Computed values

Calculations on CoMoPoO₆ (#18) with r2SCAN+U+rVV10 yield a cell volume V (Z = 2) of 232.7 Å³ and a volume per atom of 12.93 Å³. With DFT (PBEsol), we obtain for body-centered cubic nickel a cell volume V of 20.91 Å³, a number of atoms in the cell of 2 and a volume per atom of 10.46 Å³. Calculations on Tm₂CrS₄ (#29) with r2SCAN meta-GGA yield a cell volume V (Z = 8) of 1147 Å³. Calculations on iron dibromide (FeBr₂) (#164) with r2SCAN+D4 yield a cell volume V of 75.96 Å³ and a number of atoms in the cell of 3. With rSCAN, we obtain for TlGeSbBr₆ (#149) a cell volume V of 327.0 Å³, a number of formula units Z of 1 and a volume per atom of 36.33 Å³. With r2SCAN+rVV10, we obtain for Ge₂As₄Te₃ (#164) a cell volume V (Z = 1) of 235.6 Å³. With DFT (PBEsol), we obtain for PbCd₂HgSe₄ (#42) a cell volume V of 987.9 Å³ and a number of formula units Z of 4. Calculations on Co₃NiS₆ (#148) with DFT (PBEsol) yield a cell volume V (hexagonal axes) of 420.5 Å³, a number of atoms in the cell of 30 and a volume per atom of 14.02 Å³.